First-principles data

compound & space group & case & method & conduction band minimum below the vacuum level [eV] \\
\hline
Lu$_2$O$_2$(O$_2$) & C2/m & (010)-oriented surface, LuO$_2$ termination above LuO$_2$, from the bulk band edges & r2SCAN meta-GGA & 0.55 \\